Simulation summary

- orthorhombic AgCNS (Pnnm), -1% uniaxial strain along [001]: DFT-r2SCAN longest C bond length in the first coordination shell 1.173 Å, mean lateral strain ε_lat 0.261 %
- C12H4F4Cl2Se2 (No. 2), [010] axis strained uniaxially by -0.5%: HSE06+D3 longest C bond length in the first coordination shell 1.393 Å, mean lateral strain ε_lat 0.101 %
- C8H10N2O6 (P1), at 3 GPa: HSE06+D3 longest C bond length in the first coordination shell 1.319 Å, (V − V_0)/V_0 -13.53 %
- C23H11F5O2S2 (No. 2), at a pressure of 1 GPa: rVV10 longest C bond length in the first coordination shell 1.528 Å, (V − V_0)/V_0 -5.475 %
- C8H4Cl2N2 (C2/c): r²SCAN+D3(BJ) longest C bond length in the first coordination shell 1.427 Å